Simulation summary

r2SCAN predicts that Pt3CuAu2 (space group P-3m1) has an energy above hull of 48 meV/atom, a cohesive energy of 4.68 eV/atom, a states at Fermi level of 0.46 per eV per atom, an unenhanced Sommerfeld coefficient of 6.54 mJ/(mol K²), a density of 18.7 g/cm³ and a formation energy with spin-orbit coupling of -0.046 eV/atom.